Calculated properties

Li2CoBr4 (P2/m) by r2SCAN+U → electron density-of-states effective mass 16 mₑ, effective conduction band density of states (300 K) 1.6e+21 cm⁻³, separation between the lowest conduction band and the next one of the same spin 0.44 eV, mh 1.5 mₑ, valence band DOS mass 4.7 mₑ, valence-band effective DOS at 300 K 2.6e+20 cm⁻³